Formula  Symmetry  Theory  Result
tetragonal Cu₂NiO₄  I4₁/a, no. 88  r²SCAN+U  unit cell volume 269.4 Å³; number of atoms in the cell 28; volume per atom 9.620 Å³
Zr3Ru2WSi3  Amm2  MACE-MPA-0 (machine-learned potential)  unit cell volume 293.0 Å³; number of formula units Z 2
rhombohedral MnTiF₆  R3̄, no. 148  r2SCAN meta-GGA  unit cell volume (hexagonal axes) 325.1 Å³; number of formula units Z 3
rhombohedral Y₂RuNi₃  R3̄m, no. 166  PET-OMat-S (machine-learned potential)  unit cell volume (hexagonal axes) 286.4 Å³; number of atoms in the cell 18; volume per atom 15.91 Å³
BaMg2AsSb  P3m1  r2SCAN meta-GGA  unit cell volume 148.6 Å³; number of formula units Z 1; volume per atom 29.73 Å³
MgZn2Se2Te  P3m1  PET-OMat-S+D3(BJ) (machine-learned potential)  unit cell volume 154.1 Å³; number of atoms in the cell 6; volume per atom 25.69 Å³
monoclinic Na₃AcBi₂Te₆  C2/m, no. 12  r²SCAN+rVV10  unit cell volume (24 atoms) 807.8 Å³
orthorhombic Er₃Ag₂Ga₉  Immm, no. 71  r2SCAN meta-GGA  unit cell volume 518.0 Å³; number of atoms in the cell 28; volume per atom 18.50 Å³